First-principles data

KAgZn3O4 (space group Cm) (+1.6% biaxial strain in the (010) plane) was studied in MACE-MPA-0 (machine-learned potential), where its atomic volume equals 15 Å³/atom.
Within r2SCAN+rVV10, Rb2Mg2S3 (space group C2/m) is found to have an atomic volume of 27 Å³/atom.
monoclinic Ba2Ir2InSn3 (space group Cm, #8) was studied in r²SCAN, where its atomic volume equals 27 Å³/atom.
rhombohedral CdPbPAs (space group R3m, #160) was studied in PBEsol, where its atomic volume equals 28 Å³/atom.